Compound, Symmetry, Functional, Result
HfZr2Ni2, "P4/mbm, No. 127", DFT-r2SCAN, cell volume 175.4 Å³; number of formula units Z 2
RhTa2S6, "C2/m, No. 12", rev-vdW-DF2, unit-cell volume 342.9 Å³; number of atoms in the cell 18
Mg3Cd2ZnSe6, "P3m1, No. 156", r2SCAN+D3(BJ)-ATM, unit cell volume 314.5 Å³; number of atoms in the cell 12; volume per atom 26.21 Å³
Sb2Se3, "Pnma, No. 62", PBE+D3, unit cell volume (Z = 4) 564.8 Å³
Hf3RhCu2, "P4/mmm, No. 123", PET-OMAD-S (machine-learned potential), cell volume V 99.24 Å³; number of atoms in the cell 6
LaCoCuGa2, "P4/nmm, No. 129", DFT-r2SCAN, unit cell volume 179.8 Å³; number of formula units Z 2
CeGa6, "P4/nbm, No. 125", DFT-r2SCAN, cell volume V 278.9 Å³; number of atoms in the cell 14; volume per atom 19.92 Å³
Hf2Nb2WC5, "R-3m, No. 166", DFT-r2SCAN, volume of the conventional unit cell (hexagonal axes) 344.4 Å³; number of atoms in the cell 30
MgGeSi2N4, I-4, vdW-DF, conventional cell volume 193.0 Å³; number of formula units Z 2
CaN2, "I4/mmm, No. 139", DFT-PBEsol, cell volume 74.51 Å³; number of atoms in the cell 6
Sc2InAlN4, "P2/m, No. 10", DFT-PBEsol, unit cell volume 87.05 Å³; number of formula units Z 1
MgSc2Sn2, "P4/mbm, No. 127", DFT-PBEsol, unit cell volume 227.0 Å³; number of formula units Z 2
Ba2C3, "Pnnm, No. 58", r2SCAN+rVV10, cell volume V (10 atoms) 203.2 Å³
BiCrBPTe6, "P1, No. 1", r2SCAN+rVV10, unit cell volume 291.7 Å³; number of atoms in the cell 10
Cd3Sn3S2Se4, "P-3m1, No. 164", DFT-HSE06, unit-cell volume 289.2 Å³; number of atoms in the cell 12
TiTaAlC, P-3m1, DFT-r2SCAN, volume of the conventional unit cell 112.5 Å³; number of formula units Z 2
CsCaScF6, "P-6, No. 174", DFT-HSE06, volume of the conventional unit cell (9 atoms) 126.4 Å³
VFeCoNi, "Pmmm, No. 47", SevenNet-l3i5 (machine-learned potential), unit-cell volume 44.63 Å³; number of atoms in the cell 4
Ge13C, I-4m2, GFN1-xTB (tight binding), conventional cell volume (28 atoms) 629.8 Å³; volume per atom 22.49 Å³
AlInGa6Sb6As2, Imm2, DFT-PBE, conventional cell volume 936.8 Å³; number of formula units Z 2
Pd5In, P-62m, AM05, conventional cell volume 91.71 Å³; number of formula units Z 1
Mo19O49, P1, r2SCAN+U, cell volume 1203 Å³; number of atoms in the cell 68
SnGe3, "P-4m2, No. 115", DFT-PBE, unit cell volume (4 atoms) 107.7 Å³; volume per atom 26.93 Å³
ScIn3Si4O14, C2, SevenNet-l3i5 (machine-learned potential), cell volume V (44 atoms) 540.2 Å³; volume per atom 12.28 Å³
HfCrSi, Pnma, DFT-r2SCAN, volume of the conventional unit cell 179.7 Å³; number of atoms in the cell 12
WIn2BiO8, Cmmm, MS1, volume of the unit cell 317.8 Å³; number of atoms in the cell 24
Fe6InSb, "P4/mmm, No. 123", DFT (LDA), unit cell volume 100.7 Å³; number of formula units Z 1; volume per atom 12.59 Å³
GaTeCl, "Pnnm, No. 58", rev-vdW-DF2, unit cell volume 347.3 Å³; number of atoms in the cell 12
Fe3NiTi2O8, C2/c, PBE+U, cell volume V (Z = 4) 637.3 Å³
Ba3Ir2H12, "P-3m1, No. 164", DFT-r2SCAN, volume of the unit cell 231.2 Å³; number of atoms in the cell 17
PtHg8, I4/mmm, DFT-HSE06, cell volume V 398.7 Å³; number of formula units Z 2
MnPt3, "P63/mmc, No. 194", PET-OMat-S (machine-learned potential), volume of the unit cell (Z = 2) 121.6 Å³; volume per atom 15.20 Å³